Computed values

Compound, Symmetry, Method, Result
CaSi2B2O8, #62, r²SCAN, m_e*[100] 0.54 mₑ; electron m* (∥ b) 0.56 mₑ; m_e* along c 0.56 mₑ
C13H8Br2ClNO, #2, r²SCAN+rVV10, electron effective mass at 10° from the a axis 4.7 mₑ; electron effective mass m* along a direction tilted 11° from the reciprocal axis b* 15 mₑ; m_e* (3° from c*) 42 mₑ
Fr2RbEuCl6, R-3m, r²SCAN+rVV10, electron effective mass in the ab plane 23 mₑ; m_e* along c 16 mₑ
ScPdYSe3, #63, r²SCAN, m_e*[100] 0.35 mₑ; m_e* along c 0.70 mₑ; electron m* (∥ b) 4.0 mₑ
LaInO3, P63cm, r²SCAN, electron effective mass in the ab plane 0.40 mₑ; m_e* along c 0.53 mₑ
YBi3S6, P21/m, r²SCAN+rVV10, electron m* (∥ b) 0.52 mₑ; electron effective mass at 6° from the a axis 0.80 mₑ; m_e* (6° from c*) 1.5 mₑ
C8H10N4O5, #2, r²SCAN+rVV10, electron m* (∥ b) 2.0 mₑ; electron effective mass m* along a direction tilted 4° from the reciprocal axis a* 19 mₑ; m_e* (9° from c*) 37 mₑ
RbV3O12Se2, #173, r²SCAN, electron effective mass in the ab plane 7.7 mₑ; m_e* along c 25 mₑ
InZnKP2, #12, r²SCAN+rVV10, electron m* (∥ b) 0.17 mₑ; m_e*[100] 0.90 mₑ; conduction-band effective mass normal to the (001) plane 2.0 mₑ
C8H8Cl3N3O4S2, P-1, r²SCAN+rVV10, electron effective mass m_e* at 7° to [101] 6.0 mₑ; electron effective mass m* along a direction tilted 7° from the reciprocal axis b* 36 mₑ
PdAg2Br2Cl2, #64, r²SCAN+rVV10, m_e*[100] 1.6 mₑ; m_e* along c 3.5 mₑ; electron m* (∥ b) 4.0 mₑ
Tl2H2S, #12, r²SCAN+rVV10, electron effective mass at 6° from the a axis 0.20 mₑ; electron m* (∥ b) 0.37 mₑ; m_e* (6° from c*) 1.0 mₑ
Tl2SrCaBr6, R3, r²SCAN+rVV10, electron effective mass in the ab plane 1.9 mₑ; m_e* along c 0.78 mₑ
RbAg2Hg2F7, Immm, r²SCAN, m_e*[100] 0.40 mₑ; m_e* along c 0.41 mₑ; electron m* (∥ b) 0.46 mₑ
Cs3Y2BiSe6, C2/m, r²SCAN+rVV10, m_e* (13° from c*) 0.53 mₑ; electron m* (∥ b) 0.57 mₑ; electron effective mass at 13° from the a axis 0.64 mₑ
GdFe(CN)6·4H2O, #63, r²SCAN+rVV10, m_e* along c 2.1 mₑ; m_e*[100] 2.4 mₑ; electron m* (∥ b) 14 mₑ
Au5LaS4, #2, r²SCAN, electron effective mass m_e* at 24° to [1−10] 0.29 mₑ; m_e* (16° from c*) 0.36 mₑ; electron effective mass m_e* at 8° to [110] 1.1 mₑ
LiAuCl4, C2/c, r²SCAN+rVV10, m_e* (10° from [001]) 0.83 mₑ; electron effective mass m* along a direction tilted 10° from the reciprocal axis a* 0.95 mₑ; electron m* (∥ b) 3.3 mₑ
PaEr3Rb3S8, #166, r²SCAN+rVV10, electron effective mass in the ab plane 0.77 mₑ; m_e* along c 0.79 mₑ
Na3H2At, #139, r²SCAN, electron effective mass in the ab plane 0.43 mₑ; m_e* along c 0.53 mₑ
TlRb5I6, #12, r²SCAN+rVV10, m_e*[100] 0.80 mₑ; electron m* (∥ b) 0.82 mₑ; conduction-band effective mass normal to the (001) plane 3.6 mₑ
Ge2SiF8, #12, r²SCAN+rVV10, electron effective mass m_e* at 6° to [10−1] 0.87 mₑ; electron m* (∥ b) 1.2 mₑ; electron effective mass m_e* at 19° to [101] 1.5 mₑ
Fe2MgF6, #58, r²SCAN+U, electron m* (∥ b) 0.95 mₑ; m_e*[100] 1.1 mₑ; m_e* along c 1.2 mₑ
KGaCl4, Pnma, r²SCAN+rVV10, electron m* (∥ b) 0.45 mₑ; m_e* along c 0.62 mₑ; m_e*[100] 0.83 mₑ